Calculated properties

* Sr2MnTiO6 [#123]: r2SCAN+U effective mass of electrons in the (001) plane 1.6 m₀, effective mass of electrons along the crystallographic c axis 0.23 m₀
* hcp Ni [P63/mmc]: r²SCAN real part ε1 of the complex permittivity for 633 nm light -17, imaginary part of the dielectric function at 633 nm 21
* 2H-molybdenum(IV) selenide: r²SCAN fixed-lattice dE_CBM/dT at room temperature -0.17 meV/K, fixed-lattice zero-point renormalisation of the conduction band edge -25 meV, phonon-induced CBM shift at room temperature in a fixed cell -58 meV
* Ta2Pd18InGa3 [#139]: r²SCAN density of states within about 0.4 eV of the Fermi energy 0.416 states/eV per atom, TaPd9Ga2–TaPd9In2 mixing energy (I4/mmm endmembers as reference) 4.114 meV per atom
* Ag on top of 6H-SiC(0001): r²SCAN specific interfacial energy 2.15 J/m²
* Hf2CuAl3 [Cm]: r²SCAN lightness in the CIE L*a*b* color space 75, a* value 0.00, CIE b* 2, CIE 1976 a,b chroma 2
* FrAu2As [Cmcm]: r2SCAN+rVV10 energy spacing of the two uppermost valence bands 0.00 eV
* PdPt2Zn3 [#123]: r²SCAN lightness in the CIE L*a*b* color space 80, a* value 0.00, CIE b* 6, CIE 1976 a,b chroma 6
* TiRuAl [#63], 99Ru Mössbauer spectrum: r²SCAN δ(Ru) relative to metallic Ru -0.22 mm/s, eQV_zz(Ru) 0.05 mm/s, Vzz(Ru) 0.63 ×10²¹ V/m², ηQ(Ru) 0.18
* elemental silicon (Si), nearest-neighbor Te_Si–N_Si pair: HSE06 total magnetic moment in charge state +1 0 Bohr magnetons
* YZnAsO [P4/nmm], (101) surface, ending in As over ZnO, from the bulk band edges: r²SCAN surface ionisation energy 4.87 eV
* RuNi3Co2 [#156]: r²SCAN (remark: doubtful: two programs disagree under PBEsol) net spin moment 1.09 μB per atom
* Nb2Fe3Co [#194]: r²SCAN K0 159 GPa
* Nb2Se9 [#2]: HSE06 computed band-gap energy 1.48 eV
* Ba2SrNAs [#123]: optPBE-vdW lowest zone-center optical phonon frequency (negative if imaginary) -58.27 cm⁻¹
* ScNiZnIn [#216]: r²SCAN average QTAIM charge of Sc 1.45 e, average QTAIM charge of Ni -0.90 e, average QTAIM charge of Zn -0.40 e, average QTAIM charge of In -0.15 e
* AuInBrI3 [#1], at the lattice parameters of AuGaBrI3: rVV10 average distance from each atom to its closest neighbor 2.669 angstrom, ⟨dNN⟩ (In site, 4-fold coordination) 2.739 angstrom
* K2MgV3F12 [#12]: r2SCAN+U magnetization 0.29 T, spin polarization at EF 100 %
* Y3BC3 [#63]: r²SCAN lightness in the CIE L*a*b* color space 62, a* value 1, CIE b* 2, CIE 1976 a,b chroma 2
* TaMoN(001) [P4/nmm] on top of LaS(100) [Fm-3m]: r2SCAN+rVV10 work of separation (WoS) 1.09 J/m², shortest nearest-neighbour distance across the interface 2.59 angstrom, work function of TaMoN minus that of LaS 0.768 eV
* MgZn2S3 [#44], T/K = 300: r²SCAN phonon thermal conductivity along the a axis 19 W m-1 K-1, phonon thermal conductivity along b 16 W m-1 K-1, lattice part of the thermal conductivity along c 17 W m-1 K-1
* NaLi2NpBr8 [P-1]: r2SCAN+U volume per atom 31.5 Å³/atom
* LiAg2SbS4 [I-4], -1% uniaxial strain along [110]: PET-OMat-S (machine-learned potential) lowest zone-center optical phonon frequency (negative if imaginary) 29.84 cm⁻¹
* Mn2InAl [P4/mmm]: PBEsol ρ 7.269 g/cc, average distance from each atom to its closest neighbor 2.632 angstrom, a 2.819 angstrom, c-axis lattice parameter 7.235 angstrom, ⟨dNN⟩ (Al site, 12-fold coordination) 2.653 angstrom